First-principles data

## monoclinic NaLiCoCl₄ (sodium lithium cobalt chloride) (space group C2, #5)
r2SCAN+U+rVV10 results
density of states effective mass for electrons: 14 mₑ
effective DOS N_c (T = 300 K): 1.3e+21 cm⁻³
energy offset of the next same-spin conduction band: 0.08 eV
energy of the opposite-spin conduction band minimum above the CBM: 1.73 eV
effective hole mass: 3.5 mₑ
hole density-of-states effective mass: 2.6 mₑ

## RaZr(PO4)2 (space group C2/m)
DFT-r2SCAN results
density of states effective mass for electrons: 2.2 mₑ
effective DOS N_c (T = 300 K): 8.3e+19 cm⁻³
ΔE to next CB: 0.33 eV
effective hole mass: 3.3 mₑ
hole density-of-states effective mass: 5.5 mₑ
effective density of states for holes at T = 300 K: 3.2e+20 cm⁻³

## monoclinic Ba₃ZnMo₂O₉ (barium zinc molybdenum oxide) (space group C2, #5)
r2SCAN+U results
density of states effective mass for electrons: 4.6 mₑ
effective DOS N_c (T = 300 K): 2.5e+20 cm⁻³
energy offset of the next same-spin conduction band: 0.44 eV
effective hole mass: 4.3 mₑ
hole density-of-states effective mass: 3.3 mₑ
effective density of states for holes at T = 300 K: 1.5e+20 cm⁻³

## TiGeO3 (space group I4/m)
r2SCAN+U+rVV10 results
density of states effective mass for electrons: 1.2 mₑ
effective DOS N_c (T = 300 K): 3.4e+19 cm⁻³
ΔE to next CB: 0.53 eV
effective hole mass: 1.2 mₑ
hole density-of-states effective mass: 1.2 mₑ
effective density of states for holes at T = 300 K: 3.3e+19 cm⁻³

## triclinic Cd₃O₂(SO₄) (space group P1̄, #2)
DFT-r2SCAN results
density of states effective mass for electrons: 0.35 mₑ
effective DOS N_c (T = 300 K): 5.2e+18 cm⁻³
ΔE to next CB: 2.79 eV
effective hole mass: 2.9 mₑ
hole density-of-states effective mass: 3.3 mₑ
effective density of states for holes at T = 300 K: 1.5e+20 cm⁻³

## trigonal CsMn₂GeCl₈ (space group P3̄, #147)
r2SCAN+U+rVV10 results
density of states effective mass for electrons: 0.50 mₑ
effective DOS N_c (T = 300 K): 8.9e+18 cm⁻³
energy offset of the next same-spin conduction band: 3.77 eV
energy of the opposite-spin conduction band minimum above the CBM: 3.02 eV
effective hole mass: 13 mₑ
hole density-of-states effective mass: 11 mₑ

## orthorhombic LaNiB₃O₇ (space group Cmme, #67)
r2SCAN+U results
density of states effective mass for electrons: 9.2 mₑ
effective DOS N_c (T = 300 K): 7e+20 cm⁻³
energy offset of the next same-spin conduction band: 0.00 eV
effective hole mass: 13 mₑ
hole density-of-states effective mass: 12 mₑ
effective density of states for holes at T = 300 K: 1e+21 cm⁻³

## KBiTe2 (space group R-3m)
r2SCAN+rVV10 results
density of states effective mass for electrons: 0.27 mₑ
effective DOS N_c (T = 300 K): 3.6e+18 cm⁻³
ΔE to next CB: 0.70 eV
effective hole mass: 1.3 mₑ
hole density-of-states effective mass: 8.2 mₑ
effective density of states for holes at T = 300 K: 5.9e+20 cm⁻³

## monoclinic calcium magnesium silicide (CaMgSi) (space group P2₁/m, #11)
DFT-r2SCAN results
density of states effective mass for electrons: 0.42 mₑ
effective DOS N_c (T = 300 K): 6.9e+18 cm⁻³
ΔE to next CB: 0.34 eV
effective hole mass: 0.37 mₑ
hole density-of-states effective mass: 0.51 mₑ
effective density of states for holes at T = 300 K: 9.1e+18 cm⁻³

## tetragonal CsNpO₄ (cesium neptunium oxide) (space group P4/mmm, #123)
DFT-r2SCAN results
density of states effective mass for electrons: 16 mₑ
effective DOS N_c (T = 300 K): 1.6e+21 cm⁻³
ΔE to next CB: 0.00 eV
effective hole mass: 2.2 mₑ
hole density-of-states effective mass: 2.3 mₑ
effective density of states for holes at T = 300 K: 9e+19 cm⁻³

## tetragonal lanthanum arsenate (LaAsO₄) (space group I4₁/amd, #141)
DFT-r2SCAN results
density of states effective mass for electrons: 0.61 mₑ
effective DOS N_c (T = 300 K): 1.2e+19 cm⁻³
ΔE to next CB: 0.96 eV
effective hole mass: 2.5 mₑ
hole density-of-states effective mass: 11 mₑ
effective density of states for holes at T = 300 K: 8.7e+20 cm⁻³

## rhombohedral GdBrF₂ (space group R3̄m, #166)
r2SCAN+rVV10 results
density of states effective mass for electrons: 38 mₑ
effective DOS N_c (T = 300 K): 5.8e+21 cm⁻³
energy offset of the next same-spin conduction band: 0.00 eV
energy of the opposite-spin conduction band minimum above the CBM: 1.71 eV
effective hole mass: 2.3 mₑ
hole density-of-states effective mass: 3.6 mₑ

## tetragonal Fr₂AmO₄ (francium americium oxide) (space group I4/mmm, #139)
DFT-r2SCAN results
density of states effective mass for electrons: 8.4 mₑ
effective DOS N_c (T = 300 K): 6.1e+20 cm⁻³
energy offset of the next same-spin conduction band: 0.19 eV
effective hole mass: 4.9 mₑ
hole density-of-states effective mass: 7.3 mₑ
effective density of states for holes at T = 300 K: 5e+20 cm⁻³

## triclinic C₆H₅NO₇PbS (space group P1̄, #2)
r2SCAN+rVV10 results
density of states effective mass for electrons: 8.2 mₑ
effective DOS N_c (T = 300 K): 5.9e+20 cm⁻³
ΔE to next CB: 0.04 eV
effective hole mass: 1.9 mₑ
hole density-of-states effective mass: 3.1 mₑ
effective density of states for holes at T = 300 K: 1.4e+20 cm⁻³

## MnSc2HfS6 (space group R3)
DFT-r2SCAN results
density of states effective mass for electrons: 6.1 mₑ
effective DOS N_c (T = 300 K): 3.8e+20 cm⁻³
energy offset of the next same-spin conduction band: 0.02 eV
effective hole mass: 3.3 mₑ
hole density-of-states effective mass: 4.7 mₑ
effective density of states for holes at T = 300 K: 2.6e+20 cm⁻³

## monoclinic Al₂Ge₂O₇ (space group C2/c, #15)
DFT-r2SCAN results
density of states effective mass for electrons: 0.41 mₑ
effective DOS N_c (T = 300 K): 6.5e+18 cm⁻³
ΔE to next CB: 1.86 eV
effective hole mass: 5.4 mₑ
hole density-of-states effective mass: 6.8 mₑ
effective density of states for holes at T = 300 K: 4.5e+20 cm⁻³

## YbYCl6 (space group C2)
r2SCAN+rVV10 results
density of states effective mass for electrons: 23 mₑ
effective DOS N_c (T = 300 K): 2.8e+21 cm⁻³
energy offset of the next same-spin conduction band: 4.39 eV
effective hole mass: 8.7 mₑ
hole eff. mass (in-plane): 6.6 mₑ
hole density-of-states effective mass: 11 mₑ

## monoclinic Tl₃La₂AcTe₆ (thallium lanthanum actinium telluride) (space group C2/m, #12)
r2SCAN+rVV10 results
density of states effective mass for electrons: 1.8 mₑ
effective DOS N_c (T = 300 K): 6.2e+19 cm⁻³
ΔE to next CB: 0.11 eV
effective hole mass: 0.30 mₑ
hole density-of-states effective mass: 0.29 mₑ
effective density of states for holes at T = 300 K: 3.9e+18 cm⁻³

## triclinic C₉H₁₂ClCuN₅O₆ (space group P1̄, #2)
r2SCAN+rVV10 results
density of states effective mass for electrons: 3.6 mₑ
effective DOS N_c (T = 300 K): 1.7e+20 cm⁻³
energy offset of the next same-spin conduction band: 0.03 eV
energy of the opposite-spin conduction band minimum above the CBM: 0.09 eV
hole density-of-states effective mass: 16 mₑ
effective density of states for holes at T = 300 K: 1.6e+21 cm⁻³

## tetragonal K₄Ru₂OF₁₀ (space group I4/mmm, #139)
DFT-r2SCAN results
density of states effective mass for electrons: 29 mₑ
effective DOS N_c (T = 300 K): 4e+21 cm⁻³
ΔE to next CB: 0.00 eV
effective hole mass: 13 mₑ
hole density-of-states effective mass: 15 mₑ
effective density of states for holes at T = 300 K: 1.5e+21 cm⁻³

## hexagonal PrNHCl (space group P6₃mc, #186)
DFT-r2SCAN results
density of states effective mass for electrons: 2.2 mₑ
effective DOS N_c (T = 300 K): 8.2e+19 cm⁻³
ΔE to next CB: 0.00 eV
effective hole mass: 3.2 mₑ
hole density-of-states effective mass: 8.0 mₑ
effective density of states for holes at T = 300 K: 5.6e+20 cm⁻³

## monoclinic K₃AgCo₂F₉ (potassium silver cobalt fluoride) (space group C2/m, #12)
r2SCAN+U results
density of states effective mass for electrons: 1.3 mₑ
effective DOS N_c (T = 300 K): 3.9e+19 cm⁻³
energy offset of the next same-spin conduction band: 3.41 eV
effective hole mass: 12 mₑ
hole density-of-states effective mass: 9.6 mₑ
effective density of states for holes at T = 300 K: 7.4e+20 cm⁻³

## triclinic C₃₈H₂₂Br₂N₂O₆Zn (space group P1̄, #2)
r2SCAN+rVV10 results
density of states effective mass for electrons: 5.9 mₑ
effective DOS N_c (T = 300 K): 3.6e+20 cm⁻³
ΔE to next CB: 0.00 eV
effective hole mass: 24 mₑ
hole density-of-states effective mass: 11 mₑ
effective density of states for holes at T = 300 K: 9.6e+20 cm⁻³

## Sr2UO4 (space group Pbam)
r2SCAN+U results
density of states effective mass for electrons: 0.78 mₑ
effective DOS N_c (T = 300 K): 1.7e+19 cm⁻³
energy offset of the next same-spin conduction band: 0.35 eV
effective hole mass: 13 mₑ
hole density-of-states effective mass: 11 mₑ
effective density of states for holes at T = 300 K: 9.2e+20 cm⁻³